DFT results

Q: What does r2SCAN+U give for Sr2CuRuO6 (I4/m)?
A: The R(450 nm) is 29 %, the R(550 nm) is 30 %, the R(633 nm) is 27 % and the R(650 nm) is 28 %.